First-principles data

DFT-HSE06 gives La7YGa8O24 (space group Pm, No. 6) a unit cell volume of 468.8 Å³, a number of formula units Z of 1 and a volume per atom of 11.72 Å³.
DFT-PBE predicts that MoCu2Al (space group F-43m) has a cell volume V (Z = 4) of 222.0 Å³.
DFT-r2SCAN predicts that BaIn4Ge2Si (space group P4/mmm, No. 123) has a unit cell volume of 211.1 Å³ and a number of atoms in the cell of 8.
DFT-r2SCAN gives Ta24W7Bi (space group Fmmm, No. 69) a unit cell volume (128 atoms) of 2263 Å³.
DFT-PBE gives PdNiSi2 (space group P21/m, No. 11) a unit cell volume of 109.5 Å³ and a number of atoms in the cell of 8.
HSEsol predicts that HfTi2Si6 (space group C222, No. 21) has a conventional cell volume (Z = 2) of 258.8 Å³.
DFT-PBE predicts that HfPd3 (space group Pm-3m) has a cell volume of 64.72 Å³ and a number of atoms in the cell of 4.
PET-OMAD-S+D3(BJ) (machine-learned potential) gives ScSiSe3 (space group R-3, No. 148) a volume of the unit cell (hexagonal axes) of 660.7 Å³ and a number of formula units Z of 6.